First-principles data

At the DFT-r2SCAN level, Au14MnSb in Amm2 shows a mean Bader effective charge Q_B of Mn of 1.02 e, a mean Bader effective charge Q_B of Au of -0.11 e and a mean Bader effective charge Q_B of Sb of 0.46 e.
According to DFT-r2SCAN, Au3Ca2Si4Zn in P-4m2 has an average interband ε₂ between 800 and 2500 nm of 28.
At the r²SCAN+U+rVV10 level, CrTiF8 in P-1 shows an atomic volume of 12 Å3/atom.
At the phonons at Γ and the response to a field (r²SCAN) level, Cd2O8Te3 in C2 shows an ε_static as supplied to AMSET of 10.3 and an effective polar optical phonon energy of 37 meV.
At the DFT-r2SCAN level, In3Sr2Zn in Cm shows a plasma energy ħω_p of 3.26 eV, an rms electron group velocity at E_F of 6.02 ×10⁵ m/s, a resistivity–mean free path product (ρλ) of 28.9 ×10⁻¹⁶ Ω m², a lowest plasma frequency ω_p of 2.87 eV, a largest intraband plasma frequency of 3.69 eV and an electrical resistivity times electron mean free path (ρ·λ) for transport along the best axis of 23.5 ×10⁻¹⁶ Ω m².
At the DFT-r2SCAN level, CuNi4 in I4/m shows a site-resolved magnetic moment (Ni) of 0.72 Bohr magnetons.
At the HISS level, Ca2LaAlN in P4/mmm shows an average DOS within approximately ±0.2 eV of the Fermi level of 0.607 states/eV per atom.
At the r²SCAN+U level, Cu3MgCr4O12 in Im-3 shows a Cu–O nearest-neighbor distance of 1.86 angstrom, a Cr–O nearest-neighbor distance of 1.93 angstrom and a Mg–O nearest-neighbor distance of 2.53 angstrom.
At the DFT-HSE06 level, CsN3O6 in P1 shows a calculated electronic band gap of 3.2 eV.
According to DFT-r2SCAN, Ca5Cu2Zn in I4/mcm has a modulus of rigidity of 15.0 GPa, a Young's modulus of 38.9 GPa, a Poisson's ratio of 0.29, a theoretical density of 2.94 g cm⁻³, an incompressibility K of 31.2 GPa and a universal anisotropy of 0.15.
According to DFT-r2SCAN, CaP in P-6m2 has an electric field gradient (EFG) V_zz at phosphorus nuclei of 13.0 ×10²¹ V/m² and an asymmetry parameter η of the P EFG tensor of 0.00.
According to r²SCAN+rVV10, NdCd(100)/ZnRh2O4(100) (remark: this method failed a lab check: work of separation) has a work of separation of 5.52 J/m^2.
According to r²SCAN+rVV10, K4ZrTe4 in P42/nmc has an electric field gradient (EFG) V_zz at potassium nuclei of 0.61 ×10²¹ V/m², an asymmetry parameter η of the K EFG tensor of 0.98, an abs(C_Q) for K of 0.894 MHz, a max. NQR freq. (K) of 0.514 MHz, an electric field gradient (EFG) V_zz at zirconium nuclei of 1.30 ×10²¹ V/m² and an asymmetry parameter η of the Zr EFG tensor of 0.00.
According to DFT-r2SCAN, low-temperature argyrodite Cu8GeS6(100) (remark: perhaps lowered by a distortion) has a surface energy γ of 0.3 J/m^2.
At the DFT-r2SCAN level, FeKP2S7 in C2 shows a convex hull distance ΔE_hull of 0.0 meV atom⁻¹, an E_coh of 3.56 eV/atom and a theoretical density of 2.37 g cm⁻³.
At the DFT-r2SCAN level, ordered Ba0.3Sr0.4Ca0.3 in Pm shows an atomic volume of 56 Å3/atom.
At the r²SCAN+U level, CsI6NaNp in P-31c shows an abs(C_Q) for Na of 0.162 MHz, a max. NQR freq. (Na) of 0.081 MHz, an electric field gradient (EFG) V_zz at iodine nuclei of 18.3 ×10²¹ V/m², an asymmetry parameter η of the I EFG tensor of 0.42, an abs(C_Q) for I of 304 MHz and a max. NQR freq. (I) of 88.5 MHz.
According to r²SCAN with spin–orbit coupling, C8H28Cu2N12O6S6 in P-1 has a SOC-induced valence-band spin splitting of 0.00 meV, a coefficient α of the SOC-induced valence-band spin splitting of 0.00 eV Å, a magnitude of the conduction-band spin splitting of 0.00 meV and a SOC-induced spin-splitting parameter α (conduction band) of 0.00 eV Å.
According to DFT (LDA), BeZnS2 in P3m1 has a hole effective mass (harmonic mean over directions) of 0.531 m₀.
At the DFT-r2SCAN level, La2YAu in P4mm shows a worst-axis ρ_0λ of 130 ×10⁻¹⁶ Ω m².
At the r²SCAN+rVV10 level, C8H7N3O4 in P-1 shows a splitting of the top two valence bands of 0.23 eV.
At the DFT-HSE06 level, AgCrCs2I6 in Fm-3m shows a calculated electronic band gap of 1.2 eV.
At the DFT-r2SCAN level, In3IrNi2Y3 in P-62m shows a L* of 76, a CIELAB a* of 0.00, a b* of -2 and a metric chroma C*_ab of 2.
According to DFT-r2SCAN, Ag2Si2Sm in I4/mmm has a shortest Si–Si bond length of 2.30 angstrom, an Ag–Si nearest-neighbor distance of 2.59 angstrom and a Sm–Si nearest-neighbor distance of 3.18 angstrom.
At the r²SCAN+U level, CaO8V4 in C2/m shows a Curie temperature (Tc) of 43 K, a T_MFA of 134 K, a Θ_CW of 99 K and a total magnon bandwidth W_mag of 105 meV.
At the r²SCAN+rVV10 level, Cu2ZnSiTe2S2 in P1 shows an atomic volume of 22 Å3/atom.
According to DFT-HSE06, HfWIn4 in F-43m has a calculated electronic band gap of 0.0 eV.
According to DFT-r2SCAN, Cu11O24Y6 in P-1 has a modulus of rigidity of 63.5 GPa, a Young's modulus of 168 GPa, a Poisson's ratio of 0.32, a theoretical density of 5.92 g cm⁻³, an incompressibility K of 151 GPa and a universal anisotropy of 1.0.
At the DFT-r2SCAN level, LaS3Sc in Pnma (T/K = 600) shows a 50% thermal conductivity accumulation frequency of 47 cm^-1 and a 90% thermal conductivity accumulation frequency of 225 cm^-1.
At the r²SCAN+rVV10 level, Cl6Fr2RbSc in Fm-3m shows an electric field gradient (EFG) V_zz at francium nuclei of 0.00 ×10²¹ V/m², an electric field gradient (EFG) V_zz at rubidium nuclei of 0.00 ×10²¹ V/m², an electric field gradient (EFG) V_zz at scandium nuclei of 0.00 ×10²¹ V/m², an electric field gradient (EFG) V_zz at chlorine nuclei of 4.07 ×10²¹ V/m², an asymmetry parameter η of the Cl EFG tensor of 0.00 and an abs(C_Q) for Cl of 8.04 MHz.
According to DFT-r2SCAN, GeSbSc4Se2 in P2/m has a Sc–Ge nearest-neighbor distance of 2.72 angstrom, a Sc–Se nearest-neighbor distance of 2.76 angstrom and a Sc–Sb nearest-neighbor distance of 2.84 angstrom.
At the DFT-HSE06 level, ClNdTe in P4/nmm shows an ε_∞ of 7.78, a n of 2.79, a double refraction of 0.276, a reflectance in the transparent region below the gap of 0.223 and an α_el of 13.4 Å³ per formula unit.